First-principles data

At the rev-vdW-DF2 level, WRuP2Cl2 [P-6m2, hexagonal] shows a unit-cell volume of 105.0 Å³ and a number of atoms in the cell of 6. At the HSEsol level, Na20Ag4PbGe7Se28 [P1, triclinic] shows a unit-cell volume of 1529 Å³ and a number of atoms in the cell of 60. According to LDA, AgAl [Pmmn, orthorhombic] has a unit-cell volume (4 atoms) of 62.83 Å³ and a volume per atom of 15.71 Å³. At the r2SCAN+rVV10 level, Si8B2As4O25 [R3, rhombohedral] shows a unit-cell volume (hexagonal axes, Z = 3) of 1688 Å³ and a volume per atom of 14.43 Å³. According to r²SCAN, BeHfN2 [R-3m, rhombohedral] has a unit-cell volume (hexagonal axes) of 147.7 Å³, a number of atoms in the cell of 12 and a volume per atom of 12.31 Å³. According to SevenNet-l3i5 (machine-learned potential), TaMoSi [Pnma, orthorhombic] has a unit-cell volume of 187.7 Å³ and a number of formula units Z of 4. At the r2SCAN+rVV10 level, Ta4CoFe3 [P4/mmm, tetragonal] shows a unit-cell volume (Z = 1) of 113.9 Å³ and a volume per atom of 14.24 Å³. According to GGA-PBEsol, BaBiSe3 [Imma, orthorhombic] has a unit-cell volume (20 atoms) of 618.7 Å³ and a volume per atom of 30.94 Å³.